Within r²SCAN with HSE06 band edges, Se on P's site in InSiP3 [Pnma] (site 4c at 0.13 0.25 0.1, in the growth that favours it most) is found to have an energy of formation for net charge +1 with the electron chemical potential at the VBM of 0.44 eV, an energy of formation for net charge 0 with the electron chemical potential at the VBM of 0.93 eV and an energy of formation for net charge -1 with the electron chemical potential at the VBM of 1.58 eV.